Simulation summary

| crystal | space group | case | functional | E_surf [J m-2] |
|---|---|---|---|---|
| SnCu3Li7Na4Te9(510) surface | C2221, No. 20 | - | r²SCAN | 0.29 |
| CuYBaSe3(010) surface | Cmcm, No. 63 | half a plane of Ba termination above half a plane of Ba and 2 Se | r2SCAN+rVV10 | 0.74 |
| Tc3ThB2(11-22) surface | P6/mmm, No. 191 | - | r²SCAN | 2.26 |
| Cr2Se2S | C2/c | (10-2) surface | r2SCAN+rVV10 | 0.85 |
| Cu3Au-type InPt3(311) surface | - | 7.2 Å thick | r²SCAN | 1.74 |
| FeBiCa2O6(111) surface | C2/m, No. 12 | O termination above O and O | r2SCAN+U | 1.00 |
| Cu2HfGa | Fm-3m | (111) surface | r²SCAN | 1.79 |
| rhombohedral bismuth(III) telluride(0001) surface | R-3m, No. 166 | - | r2SCAN+D4 | 0.13 |